## Ga2Ru [Fddd]
LAK results
unit-cell volume (24 atoms): 349.4 Å³
volume per atom: 14.56 Å³

## Rb2Cd2Si2O7 [C2/c]
r2SCAN+rVV10 results
unit cell volume: 878.8 Å³
number of formula units Z: 4

## LiGaSi [F-43m]
PET-OMAD-S (machine-learned potential) results
volume of the unit cell: 200.0 Å³
number of atoms in the cell: 12

## ordered RbMg0.5Hg0.5F3 [Fm-3m]
HSE12 results
unit cell volume (40 atoms): 634.2 Å³

## AgLiTe [Pnma]
r2SCAN+rVV10 results
unit-cell volume: 266.3 Å³
number of atoms in the cell: 12

## HMg2Pt [I4/mcm]
DFT (r2SCAN) results
unit cell volume (16 atoms): 227.5 Å³

## CoGeLa2 [P21/m]
DFT (r2SCAN) results
unit cell volume: 207.6 Å³
number of atoms in the cell: 8

## C5Ti8 [R-3m]
DFT (r2SCAN) results
unit cell volume (hexagonal axes, 39 atoms): 483.3 Å³

## As4NiPdSr2 [Amm2]
DFT (PBEsol) results
unit cell volume: 327.2 Å³
number of atoms in the cell: 16
volume per atom: 20.45 Å³

## SbSc2Sn [R-3m]
DFT (r2SCAN) results
unit cell volume (hexagonal axes, 12 atoms): 305.5 Å³

## CoMnP [P-62m]
DFT (r2SCAN) results
volume of the conventional unit cell: 101.8 Å³
number of atoms in the cell: 9

## CoNbSi [P-62m]
DFT (PBEsol) results
volume of the unit cell: 118.0 Å³
number of atoms in the cell: 9